First-principles data

1. WMo2Fe [Cmm2]: r²SCAN + SOC m_orb(Fe) for M ∥ b 0.090 μ_B, m_orb(W) for M ∥ c 0.010 μ_B
2. SnVCl₆ [P3̄1c]: r²SCAN + SOC orbital magnetic moment of vanadium with spins along [1 0 −0.10] -0.026 μ_B